When a VFeSb(110)/Sb₂AsS₂(201̄) stack is calculated with r2SCAN+rVV10, the work of separation is 1.33 J m⁻², the shortest nearest-neighbor distance across the interface is 2.17 angstrom and the potential step due to the interface dipole is -0.03 eV.
We ran r2SCAN+rVV10 on an InSb(110)/AlInP₂(112) [zincblende (110)] stack and found that its work of separation is 0.72 J m⁻², its shortest nearest-neighbor distance across the interface is 2.56 angstrom and its potential step due to the interface dipole is -0.27 eV.
We ran r2SCAN+rVV10 on F-43m GaP(110) on R-3m GeSb2Te4(0001) and found that its work of separation is 0.30 J m⁻², its shortest nearest-neighbor distance across the interface is 3.38 angstrom and its potential step due to the interface dipole is 0.30 eV.
When a WTe₂(001)/bcc W(110) stack is calculated with r2SCAN+rVV10, the work of separation is 1.46 J m⁻², the shortest nearest-neighbor distance across the interface is 2.69 angstrom and the work function difference (WTe₂ minus W) is -0.42 eV.
When a rhombohedral BaTiO₃(112̄0)/BaSnO₃(110) stack is calculated with r2SCAN+rVV10, the work of separation is 3.03 J m⁻², the shortest nearest-neighbor distance across the interface is 2.04 angstrom and the potential step due to the interface dipole is -0.45 eV.
When Pm-3m LaMg(100) on I4/mmm K2HgO2(001) is calculated with r2SCAN+rVV10 (remark: this method failed a lab check: work of separation), the work of separation is 3.18 J m⁻².
We ran r2SCAN+rVV10 on Pd(111) in contact with V₂O₅(001) (remark: this method failed a lab check: a work of adhesion's change between two substrates) and found that its work of separation is 0.71 J m⁻², its effective work of adhesion min(W_sep, 2γ_metal) is 0.71 J m⁻² and its contact angle (CA) is 128 deg.
When Sc(0001) in contact with TiSi-terminated Ti₅Si₃(0001) is calculated with r2SCAN+rVV10, the work of separation is 3.18 J m⁻², the effective work of adhesion min(W_sep, 2γ_metal) is 3.00 J m⁻², the contact angle (CA) is 0 deg and the interface spacing is 2.08 angstrom.